Computed values

With DFT-r2SCAN, we obtain for Rh3Te4 (Fd-3m) a K0 of 103 GPa.

Calculations on GdKCs2Cl6 (Fm-3m) with r2SCAN+rVV10 yield a 5p-projected electron count per Cs site in the occupied bands of 6.0, a centre of gravity of the occupied Cs 5p states with respect to the top of the valence band of -6.06 eV, a 3p-projected electron count per K site in the occupied bands of 6.0, a centre of gravity of the occupied K 3p states with respect to the top of the valence band of -10.54 eV, a 5d-projected electron count per Gd site in the occupied bands of 1.7 and a 4f-projected electron count per Gd site in the occupied bands of 7.1.

With DFT-r2SCAN, we obtain for Ag3Sr2Ba (P4/mmm) an optical absorption per unit volume of a small spherical particle in water between 400 and 700 nm of 25 μm²/μm³ and an optical absorption per unit volume of a small spherical particle in water between 700 and 1350 nm of 16 μm²/μm³.

Calculations on Sn2Fe2NbTaLi2 (Pmn2_1) (superlattice with 2/2 periodicity) with MACE-MPA-0 (machine-learned potential) yield a K0 of 176 GPa.

With r2SCAN+rVV10, we obtain for Ba4GeBi4 (P4_2/nmc) a PDOS(EF) of barium 5d orbitals per eV per atom of Ba of 0.075, a PDOS(EF) of germanium 4s orbitals per eV per atom of Ge of 0.048, a PDOS(EF) of germanium 4p orbitals per eV per atom of Ge of 0.016, a PDOS(EF) of bismuth 6s orbitals per eV per atom of Bi of 0.002 and a PDOS(EF) of bismuth 6p orbitals per eV per atom of Bi of 0.19.

Calculations on VTaCu6S8 (P-4m2) with DFT-r2SCAN yield a volume of 20.1 Å³/atom.

With DFT-r2SCAN, we obtain for TaAlSrBaO6 (P6_3/mmc) a ΔHf of -3.30 eV/atom.

With HSE06 + SOC, we obtain for In0.4375Al0.5625As0.5625Sb0.4375/InAs0.8125Sb0.1875 on GaSb(001) an electron barrier from In0.4375Al0.5625As0.5625Sb0.4375 into InAs0.8125Sb0.1875 of -0.840 eV, a hole barrier from In0.4375Al0.5625As0.5625Sb0.4375 into InAs0.8125Sb0.1875 of -0.132 eV, a calculated Eg(In0.4375Al0.5625As0.5625Sb0.4375) of 1.082 eV and a calculated Eg(InAs0.8125Sb0.1875) of 0.111 eV.

Calculations on ReCs2I2Cl4 (I4/mmm) with DFT-HSE06 yield a calculated band-gap energy of 2.81 eV.

With DFT-r2SCAN, we obtain for InZnPtRh (F-43m) a volume of 15.4 Å³/atom.

With r2SCAN + SOC, we obtain for RuMnSi (Pnma) a μ_orb of Ru (spins ∥ b) of 0.003 Bohr magnetons.

Calculations on CrAt2 (C2/m) with r2SCAN+rVV10 yield an energy above the hull (EAH) of 9 meV/atom, a density of 7.24 g/cm^3 and an E_form (SOC) of -0.233 eV/atom.

Calculations on a (100) slab of Mg6Cu16Si7-type Ni16Hf6Ge7 (nonmagnetic calculation) with DFT-r2SCAN yield a surface energy σ of 2.30 J/m².

With r2SCAN+rVV10, we obtain for Al2AuAgTe4 (I-42m) a Vzz at the Ag nucleus of -3.64 ×10²¹ V/m², an asymmetry parameter of the electric field gradient at Ag of 0.00, a Vzz at the Al nucleus of 0.53 ×10²¹ V/m², an asymmetry parameter of the electric field gradient at Al of 0.00, an unsigned quadrupole coupling constant (QCC) of Al of 1.89 MHz and a highest Al NQR frequency of 0.566 MHz.

Calculations on KGe3As3 (Pnma) with r2SCAN+rVV10 yield an energy above the hull (EAH) of 13 meV/atom, a cohesive energy of the solid of 3.43 eV/atom and a density of 4.51 g/cm^3.

Calculations on PdBaSe2 (Cmcm) with r2SCAN+rVV10 yield an average QTAIM atomic volume of Ba of 27.5 Å^3, an average QTAIM atomic volume of Pd of 22.1 Å^3 and an average QTAIM atomic volume of Se of 31.4 Å^3.

Calculations on a (111) film of Fr2WBr6 (about 12 Å thick (on the ordered crystal's own axes), with I for the outermost Br) with HSEsol yield an average DOS within approximately ±0.2 eV of the Fermi level of 0.782 states/eV per atom.

Calculations on GaTi4C2P (P-6m2) with DFT-r2SCAN yield an average QTAIM atomic volume of Ti of 9.2 Å^3, an average QTAIM atomic volume of Ga of 22.6 Å^3, an average QTAIM atomic volume of C of 13.4 Å^3 and an average QTAIM atomic volume of P of 18.9 Å^3.

With DFT-HSE06, we obtain for AlNaSiSe4 (I-4) (in the unit cell of AgAlSiSe4) a lowest q = 0 optical phonon frequency ν_opt (minus sign if imaginary) of 58.86 cm-1.

Calculations on VAlO3 (P-1) with r2SCAN+U yield a shear modulus μ of 115 GPa, a Young's modulus of 297 GPa, a Poisson's ratio (μ) of 0.29, a density of 4.48 g/cm^3, a bulk modulus under hydrostatic loading of 239 GPa and a universal anisotropic index of 0.17.

With r2SCAN+U, we obtain for V2Ga4O9 (P-3c1) a max. atomic moment of 1.53 Bohr magnetons, a magnetization of 0.00 T and a FM stabilisation energy against the most favourable competing order of -3 meV per magnetic atom.

With DFT-r2SCAN, we obtain for Al2Ca3Ge4 (C2/m) a real relative permittivity (n² − k²) at 633 nm of 13 and an imaginary dielectric function ε2(633 nm) of 25.

With r2SCAN+rVV10, we obtain for C4H12O3P2 (C2/c) a shear modulus μ of 7.5 GPa, a Young's modulus of 18.7 GPa, a Poisson's ratio (μ) of 0.24, a density of 1.49 g/cm^3, a bulk modulus under hydrostatic loading of 11.8 GPa and a universal anisotropic index of 0.62.

Calculations on AgSbS2 (Pnma) with DFT-r2SCAN yield a unit-cell edge length a of 6.290 angstrom, a unit-cell edge length b of 3.887 angstrom and a lattice constant c of 15.65 angstrom.

With DFT-HSE06, we obtain for MgSr2BN3 (P4/mmm) a calculated lowest direct bandgap of 1.607 eV.

With DFT-HSE06, we obtain for NiCr2B2 (Immm) a calculated band-gap energy of 0.76 eV.

Calculations on Zn3PdRh2Zr3 (P-62m) with DFT-r2SCAN yield a Vzz at the Zr nucleus of 3.83 ×10²¹ V/m², an asymmetry parameter of the electric field gradient at Zr of 0.68, an unsigned quadrupole coupling constant (QCC) of Zr of 16.3 MHz, a highest Zr NQR frequency of 4.55 MHz, a Vzz at the Rh nucleus of 12.7 ×10²¹ V/m² and an asymmetry parameter of the electric field gradient at Rh of 0.00.

Calculations on Mo2V (C2/m) with DFT-r2SCAN yield a volume of 14.8 Å³/atom.

With r2SCAN+rVV10, we obtain for PtBa3P (P2_1/c) a total spin magnetic moment with spin-orbit coupling of 0.66 μB per formula unit.

With DFT-r2SCAN, we obtain for Ag2Al (P-62m) a first-neighbor distance r(Ag–Al) of 2.71 angstrom.

Calculations on Ba(i) in TiBa4Sb4 (P4_2/nmc) with r2SCAN+rVV10 with HSE06 band edges (remark: further charges may be stable) yield a free-to-bound emission linewidth at room temperature (electron capture in charge state +2) of 0.24 eV.

Calculations on ordered GaSb0.5P0.5 (I-42d) (temperature: 600, carriers: electrons, doping: 19) with r2SCAN's bands with HSE06's correction to the gap (with spin-orbit coupling) yield a calculated electronic band gap Eg with SOC included of 1.52 eV.